{"compound": "Sc2Mn2GeSiC", "space_group": "Cm", "method": "DFT (r2SCAN)", "bulk modulus [GPa]": 105}
{"compound": "Sr2BiNiO6", "space_group": "I4/m", "method": "r²SCAN+U", "bulk modulus [GPa]": 131}